## CaMgRh2N2 (calcium magnesium rhodium nitride) (Fmmm, #69)
PET-MAD-S 1.6 (machine-learned potential) results
energy of formation: -0.6 eV per atom